DFT results

| compound | symmetry | functional | volume per atom [Å³/atom] |
|---|---|---|---|
| CdBiO2F | Pnma | r2SCAN+rVV10 | 16 |